Calculated properties

Within HSE06 with spin–orbit coupling, holes in Mg8ZnN6 (P63/mcm) is found to have a max. power factor/τ (T = 300 K) of 19 ×10¹⁰ W/(m K² s), a max. power factor/τ (T = 600 K) of 37 ×10¹⁰ W/(m K² s) and a max. power factor/τ (T = 900 K) of 50 ×10¹⁰ W/(m K² s). LiBr (P42/mnm) was studied in r²SCAN, where its lowest zone-center optical phonon frequency (negative if imaginary) equals 15.87 cm^-1, its average electronic part of the relative permittivity equals 2.575, its directionally averaged long-wavelength refractive index equals 1.605 and its birefringence n_∥ − n_⊥ relative to the optic axis equals -0.002. Measurements on LiBr (NaCl structure, Fm-3m) find an electronic permittivity of 3.16 (290 K). Measurements on LiBr (NaCl type, Fm-3m) find a refractive index of 1.784 (at 589 nm, 291 K). SmAuSb2 (P4/nmm) was studied in r2SCAN+rVV10, where its reflectance at a wavelength of 450 nm equals 57 %, its reflectance at a wavelength of 550 nm equals 55 %, its reflectance at a wavelength of 633 nm equals 54 % and its reflectance at a wavelength of 650 nm equals 53 %. Within optB88-vdW, TaCu2 (I4/mmm) is found to have a lowest zone-center optical phonon frequency (negative if imaginary) of 129.3 cm^-1. Within r²SCAN, SrPd5As2 (Immm) is found to have a principal EFG component V_zz at the Sr site of -1.52 ×10²¹ V/m², an asymmetry parameter of the electric field gradient at Sr of 0.59, a Sr quadrupolar coupling constant C_Q (absolute value) of 11.2 MHz, a maximum strontium nuclear quadrupole resonance (NQR) frequency of 1.81 MHz, a principal EFG component V_zz at the As site of 10.2 ×10²¹ V/m² and an asymmetry parameter of the electric field gradient at As of 0.94. Within r²SCAN, Tm2O2(CN2) (P-3m1) is found to have an electron Fröhlich coupling constant of 2.13, an electron polaron binding energy of 139 meV, an effective mass of the electron polaron of 1.0 mₑ, an α_h of 5.53 and an average LO phonon energy of 63 meV. δ-Ni2Si was studied in r²SCAN, where its elastic tensor component C44 equals 62.8 GPa, its elastic tensor component C55 equals 59.0 GPa and its elastic tensor component C66 equals 79.6 GPa. Within G₀W₀@r2SCAN, before the exciton, Y3GaO6 (Cmc21) is found to have a calculated E_g (G0W0, no excitonic correction) of 6.07 eV.